DFT results

Within r2SCAN, Heusler ScAu₂Al is found to have an absorptive part of the interband relative permittivity at 0.5 eV of 16, an absorptive part of the interband relative permittivity at 0.75 eV of 24, an absorptive part of the interband relative permittivity at 1 eV of 34, an absorptive part of the interband relative permittivity at 1.25 eV of 28, an absorptive part of the interband relative permittivity at 1.5 eV of 25 and an absorptive part of the interband relative permittivity at 2 eV of 12.
Within r2SCAN, orthorhombic BaMg₅Ag₂ in Immm is found to have an absorptive part of the interband relative permittivity at 3 eV of 5.4 and an absorptive part of the interband relative permittivity at 5 eV of 1.6.
Within r2SCAN, Y2Al2SnSi in Amm2 is found to have an absorptive part of the interband relative permittivity at 3 eV of 19 and an absorptive part of the interband relative permittivity at 5 eV of 8.2.
orthorhombic Hf₂Ir₅Ga in Pbam was studied in r2SCAN, where its absorptive part of the interband relative permittivity at 0.5 eV equals 47, its absorptive part of the interband relative permittivity at 0.75 eV equals 41, its absorptive part of the interband relative permittivity at 1 eV equals 34, its absorptive part of the interband relative permittivity at 1.25 eV equals 29, its absorptive part of the interband relative permittivity at 1.5 eV equals 24 and its absorptive part of the interband relative permittivity at 2 eV equals 20.
tetragonal La₂Cu₄AgGa₃ in P4̄m2 was studied in r2SCAN, where its absorptive part of the interband relative permittivity at 3 eV equals 8.0 and its absorptive part of the interband relative permittivity at 5 eV equals 7.0.
Nb4CuGaC2 in P-6m2 was studied in r2SCAN, where its absorptive part of the interband relative permittivity at 3 eV equals 20 and its absorptive part of the interband relative permittivity at 5 eV equals 11.
Within r2SCAN, Hf2RuIn in P4/mmm is found to have an absorptive part of the interband relative permittivity at 3 eV of 17 and an absorptive part of the interband relative permittivity at 5 eV of 18.
Within r2SCAN, tetragonal YRhInAl₄ in P4/mmm is found to have an absorptive part of the interband relative permittivity at 0.5 eV of 25, an absorptive part of the interband relative permittivity at 0.75 eV of 23, an absorptive part of the interband relative permittivity at 1 eV of 18, an absorptive part of the interband relative permittivity at 1.25 eV of 18, an absorptive part of the interband relative permittivity at 1.5 eV of 19 and an absorptive part of the interband relative permittivity at 2 eV of 18.